Calculated properties

- Ca2 Ni1 O6 Pd1 (R3): HSE calculated minimum direct energy gap 2.781 eV
- Al4 C1 O3 Ti8 (P-3m1): r²SCAN elastic modulus c11 289 GPa, elastic modulus c12 71.2 GPa, elastic modulus c13 108 GPa, elastic modulus c33 289 GPa, elastic modulus c44 109 GPa, elastic modulus c14 7.6 GPa
- La3 Pt1 Te2 (I4/mmm): r2SCAN+rVV10 principal component of the electric field gradient at the tellurium site -2.72 ×10²¹ V/m², quadrupole asymmetry parameter for tellurium 0.00
- ordered Hf0.5Zr0.5Au3 (Pmm2): r²SCAN free-carrier plasma frequency 4.51 eV, root-mean-square Fermi velocity 5.68 ×10⁵ m/s, interconnect figure of merit ρλ 14.4 ×10⁻¹⁶ Ω m², minimum plasma frequency 3.65 eV, maximum plasma frequency 5.47 eV, figure of merit ρλ along the optimal transport axis 9.76 ×10⁻¹⁶ Ω m²